crystalline Pt3Ni on an a-Al2O3 substrate, with 2 O/nm² at the interface by r²SCAN with HSE06 band edges (remark: a learned potential made the glass; doubtful) → hole injection barrier 2.793 eV
Ir3Re on an a-Al2O3 substrate by r²SCAN with HSE06 band edges (remark: a learned potential made the glass; doubtful) → hole injection barrier 3.511 eV
crystalline AlTa on an a-HfO2 substrate, with 2 O/nm² at the interface by r²SCAN with HSE06 band edges (remark: a learned potential made the glass; doubtful) → hole injection barrier 4.161 eV
Mo3Zr on an a-Al2O3 substrate by r²SCAN with HSE06 band edges (remark: a learned potential made the glass; doubtful) → hole injection barrier 4.67 eV
Au3Al on amorphous HfO2 by r²SCAN with HSE06 band edges (remark: a learned potential made the glass; doubtful) → hole injection barrier 3.77 eV
Fe3Hf on an a-HfO2 substrate by r²SCAN with HSE06 band edges (remark: a learned potential made the glass; doubtful) → hole injection barrier 4.177 eV
GaN with an a-Sr0.7Mg0.3O overlayer by r²SCAN with hybrid band edges (remark: a learned potential made the glass) → valence-band offset ΔE_v (barrier for holes) 0.287 eV
Y on an a-SiO2 substrate by r²SCAN with HSE06 band edges (remark: a learned potential made the glass; doubtful) → hole injection barrier 6.009 eV
GaN with an a-La0.8Ti0.2O1.6 overlayer by r²SCAN with hybrid band edges (remark: a learned potential made the glass) → valence-band offset ΔE_v (barrier for holes) 0.466 eV
crystalline Rh3Ir on an a-HfO2 substrate, with 7 O/nm² at the interface by r²SCAN with HSE06 band edges (remark: a learned potential made the glass; doubtful) → hole injection barrier 1.916 eV
Mn on an a-Al2O3 substrate by r²SCAN with HSE06 band edges (remark: a learned potential made the glass; doubtful) → hole injection barrier 4.133 eV
GaN with an a-Tb0.6Si0.4O1.7 overlayer by r²SCAN with hybrid band edges (remark: a learned potential made the glass; 4f levels left out) → valence-band offset ΔE_v (barrier for holes) 0.988 eV